DFT results

As measured, VCrAlC (MAX 211, P63/mmc) has a bulk modulus of 219 GPa (anvil cell compression). With r2SCAN, we obtain for VCrAlC (space group P63mc) a volume dependence of the magnetic moment, ∂ln m/∂ln V of 2.76 and a B of 159 GPa.
With r2SCAN, we obtain for TaV2Ga (space group P4/mmm) a volume dependence of the magnetic moment, ∂ln m/∂ln V of 2.18 and a B of 142 GPa.
With r2SCAN+U, we obtain for Sr3Fe2TiO9 (space group P-3m1) a volume dependence of the magnetic moment, ∂ln m/∂ln V of 0.32 and a B of 168 GPa.
With r2SCAN+rVV10, we obtain for BiCuEu (space group P63/mmc) a volume dependence of the magnetic moment, ∂ln m/∂ln V of 0.01 and a B of 46.9 GPa.